{"compound": "Sr2ZrRuO6", "space_group": "C2/m", "method": "DFT-PBE", "cell volume (Z = 2) [Å³]": 265.8}